First-principles data

Within r²SCAN, tetragonal NaPd3Hg5 (space group P4/nmm, No. 129) is found to have a density of 12.31 g/cm³, an energy above competing phases of 50 meV/atom, a cohesive energy of 1.94 eV/atom and a states at Fermi level of 0.34 per eV per atom. Within r²SCAN, Co67Hf19Ni9Al5 glass (remark: a learned potential made the glass) is found to have a density of 10.324 g/cm³ and a formation energy of -0.101 eV/atom. Within r²SCAN, monoclinic Hf4Mn2In5 (space group P2/m, No. 10) is found to have a density of 10.24 g/cm³, an energy above competing phases of 30 meV/atom, a cohesive energy of 4.20 eV/atom and a states at Fermi level of 0.48 per eV per atom. 94Ta2O5·6Nb2O5 glass was studied in r2SCAN+rVV10 (remark: a learned potential made the glass), where its density equals 7.195 g/cm³, its Young's modulus equals 96.316 GPa, its mean coordination of the cations equals 5.708, its mean bond length equals 1.964 Å and its formation energy equals -3.013 eV/atom. Within r2SCAN+rVV10, Cu2HgSnTe2Se2 (space group C2) is found to have a density of 6.62 g/cm³, an energy above competing phases of 24 meV/atom and a cohesive energy of 3.07 eV/atom. Tl2CuNbS4 (space group C2/c) was studied in r²SCAN, where its density equals 5.46 g/cm³, its energy above competing phases equals 3 meV/atom and its cohesive energy equals 4.05 eV/atom. Ge28Se62S10 glass was studied in r2SCAN+rVV10 (remark: a learned potential made the glass), where its density equals 3.911 g/cm³, its Young's modulus equals 13.395 GPa, its mean coordination equals 2.557, its mean bond length equals 2.355 Å and its formation energy equals -0.179 eV/atom. trigonal Ti4Mn6AlGe (space group P-3m1, No. 164) was studied in GGA-PBEsol, where its density equals 6.73 g/cm³, its energy above competing phases equals 39 meV/atom and its states at Fermi level equals 0.82 per eV per atom. tetragonal BiAlO3 (space group I4/mcm, No. 140) was studied in r²SCAN, where its density equals 8.81 g/cm³. Measurements on BiAlO3 (perovskite, R3c) find a density of 8.201 g/cm³ (from unit-cell volume). tetragonal FePt4 (space group I4/m, No. 87) was studied in r²SCAN, where its density equals 18.71 g/cm³, its energy above competing phases equals 66 meV/atom, its cohesive energy equals 5.67 eV/atom and its states at Fermi level equals 0.99 per eV per atom. monoclinic YHf3N3 (space group P2/m, No. 10) was studied in r²SCAN, where its density equals 11.28 g/cm³, its cohesive energy equals 7.04 eV/atom and its states at Fermi level equals 0.26 per eV per atom. orthorhombic Ge2ON2 (space group Cmc2_1, No. 36) was studied in r²SCAN, where its density equals 4.55 g/cm³, its energy above competing phases equals 4 meV/atom and its cohesive energy equals 4.69 eV/atom. tetragonal CuPN2 (space group I-42d, No. 122) was studied in r²SCAN, where its density equals 5.32 g/cm³, its energy above competing phases equals 16 meV/atom and its cohesive energy equals 4.48 eV/atom. Within r2SCAN+rVV10, tetragonal LaNb2Os2 (space group I4/mmm, No. 139) is found to have a density of 11.20 g/cm³, an energy above competing phases of 10 meV/atom, a cohesive energy of 7.22 eV/atom and a states at Fermi level of 0.62 per eV per atom. Within r²SCAN, triclinic Sr7Ga4TiTa4O24 (space group P1, No. 1) is found to have a density of 6.90 g/cm³ and a cohesive energy of 6.19 eV/atom. 93.6SiO2·6.4Ta2O5 glass was studied in a learned potential, where its density equals 2.798 g/cm³, its number density equals 64.910 atoms/nm³ and its mean coordination of the cations equals 4.116. Sr3Si2O7 (space group I4/mmm) was studied in r²SCAN, where its density equals 5.369 g/cm³, its mean distance to the nearest neighbour equals 2.008 Å, its lattice constant a equals 3.690 Å, its lattice constant c equals 19.58 Å and its mean distance from the Si site to its 6 nearest neighbours equals 1.834 Å. tetragonal Pu2Rh2In (space group P4/mbm, No. 127) was studied in GGA-PBEsol, where its density equals 13.32 g/cm³, its mean distance to the nearest neighbour equals 2.780 Å, its lattice constant a equals 7.415 Å, its lattice constant c equals 3.667 Å and its mean distance from the Rh site to its 9 nearest neighbours equals 2.867 Å. Within r2SCAN+rVV10, 38.3Al2O3·58.2HfO2·3.5Ta2O5 glass (remark: a learned potential made the glass) is found to have a density of 6.48 g/cm³. Within r2SCAN+rVV10, monoclinic Ge2S3F2 (space group C2/c, No. 15) is found to have a density of 3.21 g/cm³, an energy above competing phases of 20 meV/atom and a cohesive energy of 3.89 eV/atom. orthorhombic PrMnNi4 (space group Cmmm, No. 65) was studied in r²SCAN, where its density equals 8.16 g/cm³, its energy above competing phases equals 5 meV/atom and its states at Fermi level equals 0.65 per eV per atom. Within r²SCAN, cubic Lu6In2O (space group Fm-3m, No. 225) is found to have a density of 10.33 g/cm³, a mean distance to the nearest neighbour of 2.565 Å, a lattice constant a of 9.410 Å and a mean distance from the Lu site to its first shell of neighbours of 2.348 Å. tetragonal Sr2Cu6As5 (space group I4/mmm, No. 139) was studied in r²SCAN, where its density equals 6.65 g/cm³, its energy above competing phases equals 15 meV/atom, its cohesive energy equals 3.63 eV/atom and its states at Fermi level equals 0.24 per eV per atom. Within r²SCAN, tetragonal MoRu4Al3 (space group I4/mmm, No. 139) is found to have a density of 8.84 g/cm³, an energy above competing phases of -31 meV/atom, a cohesive energy of 5.83 eV/atom and a states at Fermi level of 0.31 per eV per atom. La0.56Al0.44O0.913N0.391 glass was studied in r2SCAN+rVV10 (remark: a learned potential made the glass), where its density equals 5.266 g/cm³, its Young's modulus equals 96.478 GPa, its mean coordination of the cations equals 5.370, its mean bond length equals 2.287 Å and its formation energy equals -2.835 eV/atom. Within r²SCAN, rhombohedral MgZr(SO4)3 (space group R3c, No. 161) is found to have a density of 2.70 g/cm³. Within GGA-PBEsol, cubic Rh3Co (space group Pm-3m, No. 221) (under uniaxial strain of -0.75% in the [110] direction) is found to have a density of 11.88 g/cm³, a mean distance to the nearest neighbour of 2.612 Å, a shortest distance from Rh to its first shell of neighbours of 2.612 Å, a longest distance from Rh to its first shell of neighbours of 2.633 Å and a mean transverse strain of 0.188 %. cubic VNi7 (space group Fm-3m, No. 225) (+2% isotropic strain within the (001) plane) was studied in GGA-PBEsol, where its density equals 8.951 g/cm³, its mean distance to the nearest neighbour equals 2.457 Å, its shortest distance from Ni to its first shell of neighbours equals 2.457 Å, its longest distance from Ni to its first shell of neighbours equals 2.512 Å and its strain normal to the (001) plane equals -2.544 %. Ge20Te12S68 glass was studied in r2SCAN+rVV10 (remark: a learned potential made the glass), where its density equals 3.018 g/cm³, its Young's modulus equals 14.385 GPa, its mean coordination equals 2.417, its mean bond length equals 2.257 Å and its formation energy equals -0.127 eV/atom. Within r2SCAN+rVV10, Cu2ZnSiSe4 (space group Pmn21) is found to have a density of 5.34 g/cm³, an energy above competing phases of 2 meV/atom and a cohesive energy of 3.67 eV/atom. Measurements on it find a density of 5.242 g/cm³ (wurtz-stannite, 300 K, X-ray). cubic ordered Mn3Al0.5Ga0.5N (space group Fm-3m, No. 225) was studied in r²SCAN, where its density equals 6.176 g/cm³, its mean distance to the nearest neighbour equals 2.132 Å, its lattice constant a equals 7.877 Å and its mean distance from the Mn site to its 2 nearest neighbours equals 1.969 Å. hexagonal La3RuPb (space group P6_3/mmc, No. 194) was studied in r²SCAN, where its density equals 7.98 g/cm³, its cohesive energy equals 4.78 eV/atom and its states at Fermi level equals 0.556 per eV per atom.